Calculated properties

r²SCAN+rVV10 with HSE06 band edges gives interstitial Sb in rhombohedral Sb2Te3 (space group R-3m) (in the growth that favours it most) a formation energy with Fermi level at valence band top (charge +3) of 1.29 eV, a formation energy with Fermi level at valence band top (charge +1) of 2.05 eV, a formation energy with Fermi level at valence band top (charge 0) of 2.10 eV and a formation energy with Fermi level at valence band top (charge -1) of 2.15 eV.
r²SCAN with HSE06's shift predicts that amorphous Si0.66Zn0.23Ca0.11O1.66 (remark: a learned potential made the glass) has a theoretical Tauc gap of 5.149 eV and a refractive index at 633 nm of 1.576.